Calculated properties

Crystal & Symmetry & Case & Theory & Remark & Result \\
\hline
orthorhombic Sr$_2$Si & - & free carriers (electrons) & r2SCAN + SOC & The undoped crystal's own electrons and holes change the coefficient by 10 μV/K or more up to 10¹⁹ per cm³ at 900 K, and the second set's often at heavier doping and lower temperature too. Those values hang on the gap, and on giving electrons and holes the same relaxation time. r2SCAN usually makes a gap too narrow & S (900 K, doping 1e+18 cm⁻³) -294 μV/K; S (900 K, doping 1e+19 cm⁻³) -317 μV/K; S (900 K, doping 1e+20 cm⁻³) -173 μV/K; S (900 K, doping 1e+21 cm⁻³) -105 μV/K \\
AgSbF$_6$ & Ia-3 & free holes & HSE06 + SOC & The holes are so heavy that they may hop rather than move in bands, which the calculation assumes & S (900 K, doping 1e+18 cm⁻³) 854 μV/K; S (900 K, doping 1e+19 cm⁻³) 655 μV/K; S (900 K, doping 1e+20 cm⁻³) 457 μV/K; S (900 K, doping 1e+21 cm⁻³) 257 μV/K \\
Mg(BH$_4$)$_2$ & P4$_2$nm & free carriers (electrons) & r2SCAN + SOC & - & S (900 K, doping 1e+18 cm⁻³) -576 μV/K; S (900 K, doping 1e+19 cm⁻³) -378 μV/K; S (900 K, doping 1e+20 cm⁻³) -191 μV/K \\
NaSn2(PO4)3 & R-3 & holes & r2SCAN + SOC & The holes are so heavy that they may hop rather than move in bands, which the calculation assumes & S (900 K, doping 1e+18 cm⁻³) 859 μV/K; S (900 K, doping 1e+19 cm⁻³) 660 μV/K; S (900 K, doping 1e+20 cm⁻³) 462 μV/K; S (900 K, doping 1e+21 cm⁻³) 265 μV/K \\
GaSi$_3$C$_3$N & Pm & free holes & r2SCAN + SOC & - & S (900 K, doping 1e+18 cm⁻³) 698 μV/K; S (900 K, doping 1e+19 cm⁻³) 501 μV/K; S (900 K, doping 1e+20 cm⁻³) 310 μV/K; S (900 K, doping 1e+21 cm⁻³) 155 μV/K \\
antiperovskite Ho$_3$AlC & - & free holes & HSE06 hybrid DFT & - & S (900 K, doping 1e+18 cm⁻³) -24 μV/K; S (900 K, doping 1e+19 cm⁻³) -23 μV/K; S (900 K, doping 1e+20 cm⁻³) -8 μV/K; S (900 K, doping 1e+21 cm⁻³) 89 μV/K \\
olivine-type Mg$_2$SnS$_4$ & - & free carriers (electrons) & HSE06 + SOC & - & S (900 K, doping 1e+18 cm⁻³) -677 μV/K; S (900 K, doping 1e+19 cm⁻³) -479 μV/K; S (900 K, doping 1e+20 cm⁻³) -284 μV/K; S (900 K, doping 1e+21 cm⁻³) -99 μV/K \\
TaNiP$_2$ & Pnma & free carriers (electrons) & r2SCAN + SOC & The undoped crystal's own electrons and holes change the coefficient by 10 μV/K or more up to 10²¹ per cm³ at 300 K, up to 10²¹ at 600 K and up to 10²¹ at 900 K, and the second set's often at heavier doping and lower temperature too. Those values, of which some even have their sign reversed, hang on the overlap, and on giving electrons and holes the same relaxation time. r2SCAN can close a real gap & S (900 K, doping 1e+20 cm⁻³) 4 μV/K; S (900 K, doping 1e+21 cm⁻³) 1 μV/K \\
tetradymite-type Sb$_2$Te$_2$Se & - & free holes & r2SCAN + SOC & The undoped crystal's own electrons and holes change the coefficient by 10 μV/K or more up to 10¹⁸ per cm³ at 300 K, up to 10¹⁹ at 600 K and up to 10²⁰ at 900 K, and the second set's often at heavier doping and lower temperature too. Those values hang on the gap, and on giving electrons and holes the same relaxation time. r2SCAN usually makes a gap too narrow. HSE06 gives these bands a gap of 0.03 eV & S (900 K, doping 1e+19 cm⁻³) 139 μV/K; S (900 K, doping 1e+20 cm⁻³) 246 μV/K; S (900 K, doping 1e+21 cm⁻³) 111 μV/K \\
Ca2ScSbO6 & P21/c & electrons & HSE06 + SOC & - & S (900 K, doping 1e+18 cm⁻³) -681 μV/K; S (900 K, doping 1e+19 cm⁻³) -484 μV/K; S (900 K, doping 1e+20 cm⁻³) -293 μV/K; S (900 K, doping 1e+21 cm⁻³) -132 μV/K \\
NbOCl$_3$ & P-42$_1$m & free carriers (electrons) & HSE06 + SOC & The electrons are so heavy that they may hop rather than move in bands, which the calculation assumes & S (900 K, doping 1e+18 cm⁻³) -913 μV/K; S (900 K, doping 1e+19 cm⁻³) -715 μV/K; S (900 K, doping 1e+20 cm⁻³) -517 μV/K; S (900 K, doping 1e+21 cm⁻³) -320 μV/K \\
Cu$_2$ZnGeTe$_3$S & Cm & free holes & HSE06 + SOC & - & S (900 K, doping 1e+18 cm⁻³) 5 μV/K; S (900 K, doping 1e+19 cm⁻³) 319 μV/K; S (900 K, doping 1e+20 cm⁻³) 233 μV/K; S (900 K, doping 1e+21 cm⁻³) 120 μV/K \\
BaIn$_2$As$_2$ & P2/m & free holes & HSE06 + SOC & - & S (900 K, doping 1e+18 cm⁻³) 352 μV/K; S (900 K, doping 1e+19 cm⁻³) 354 μV/K; S (900 K, doping 1e+20 cm⁻³) 173 μV/K; S (900 K, doping 1e+21 cm⁻³) 64 μV/K \\
Cu3SbSe4 & I-42m & holes & HSE06 + SOC & - & S (900 K, doping 1e+18 cm⁻³) 16 μV/K; S (900 K, doping 1e+19 cm⁻³) 21 μV/K; S (900 K, doping 1e+20 cm⁻³) 61 μV/K; S (900 K, doping 1e+21 cm⁻³) 113 μV/K \\
SbS$_2$ & C2/m & free holes & r2SCAN + SOC & The undoped crystal's own electrons and holes change the coefficient by 10 μV/K or more up to 10¹⁹ per cm³ at 900 K, and the second set's often at heavier doping and lower temperature too. Those values hang on the gap, and on giving electrons and holes the same relaxation time. r2SCAN usually makes a gap too narrow. HSE06 gives these bands a gap of 1.34 eV & S (900 K, doping 1e+18 cm⁻³) 208 μV/K; S (900 K, doping 1e+19 cm⁻³) 558 μV/K; S (900 K, doping 1e+20 cm⁻³) 376 μV/K; S (900 K, doping 1e+21 cm⁻³) 184 μV/K \\
CaIn$_2$F$_8$ & C2/m & free holes & r2SCAN + SOC & The holes are so heavy that they may hop rather than move in bands, which the calculation assumes & S (900 K, doping 1e+18 cm⁻³) 919 μV/K; S (900 K, doping 1e+19 cm⁻³) 721 μV/K; S (900 K, doping 1e+20 cm⁻³) 522 μV/K; S (900 K, doping 1e+21 cm⁻³) 324 μV/K \\
AlVO$_4$ & C222$_1$ & free holes & HSE06 + SOC & - & S (900 K, doping 1e+18 cm⁻³) 844 μV/K; S (900 K, doping 1e+19 cm⁻³) 645 μV/K; S (900 K, doping 1e+20 cm⁻³) 447 μV/K; S (900 K, doping 1e+21 cm⁻³) 247 μV/K \\
Al$_2$SnO$_5$ & Cmcm & free holes & r2SCAN + SOC & - & S (900 K, doping 1e+18 cm⁻³) 884 μV/K; S (900 K, doping 1e+19 cm⁻³) 686 μV/K; S (900 K, doping 1e+20 cm⁻³) 488 μV/K; S (900 K, doping 1e+21 cm⁻³) 290 μV/K \\
SiSeS & Ima2 & free carriers (electrons) & HSE06 + SOC & - & S (900 K, doping 1e+18 cm⁻³) -655 μV/K; S (900 K, doping 1e+19 cm⁻³) -457 μV/K; S (900 K, doping 1e+20 cm⁻³) -263 μV/K; S (900 K, doping 1e+21 cm⁻³) -102 μV/K \\
Mg2CdO3 & P-3m1 & electrons & HSE06 + SOC & - & S (900 K, doping 1e+18 cm⁻³) -495 μV/K; S (900 K, doping 1e+19 cm⁻³) -299 μV/K; S (900 K, doping 1e+20 cm⁻³) -126 μV/K \\
MgIn2Te4 & I-4 & holes & HSE06 + SOC & - & S (900 K, doping 1e+18 cm⁻³) 650 μV/K; S (900 K, doping 1e+19 cm⁻³) 452 μV/K; S (900 K, doping 1e+20 cm⁻³) 260 μV/K; S (900 K, doping 1e+21 cm⁻³) 102 μV/K \\
Ag$_2$MgSnS$_4$ & I-4 & free holes & HSE06 + SOC & - & S (900 K, doping 1e+18 cm⁻³) 764 μV/K; S (900 K, doping 1e+19 cm⁻³) 566 μV/K; S (900 K, doping 1e+20 cm⁻³) 370 μV/K; S (900 K, doping 1e+21 cm⁻³) 190 μV/K \\
BiSiSe3 & R-3 & holes & r2SCAN + SOC & The undoped crystal's own electrons and holes change the coefficient by 10 μV/K or more up to 10¹⁸ per cm³ at 600 K and up to 10¹⁹ at 900 K, and the second set's often at heavier doping and lower temperature too. Those values hang on the gap, and on giving electrons and holes the same relaxation time. r2SCAN usually makes a gap too narrow. HSE06 gives these bands a gap of 0.72 eV & S (900 K, doping 1e+18 cm⁻³) 103 μV/K; S (900 K, doping 1e+19 cm⁻³) 358 μV/K; S (900 K, doping 1e+20 cm⁻³) 206 μV/K; S (900 K, doping 1e+21 cm⁻³) 79 μV/K \\
Mg$_4$Te$_3$S & Pmm2 & free carriers (electrons) & HSE06 + SOC & - & S (900 K, doping 1e+18 cm⁻³) -469 μV/K; S (900 K, doping 1e+19 cm⁻³) -275 μV/K; S (900 K, doping 1e+20 cm⁻³) -116 μV/K \\